Task: estimate the r2SCAN meta-GGA result for La$_{4}$Hf$_{3}$O$_{12}$ (space group P$\bar{1}$, no. 2).
Answer: B$_{0}$ 156 GPa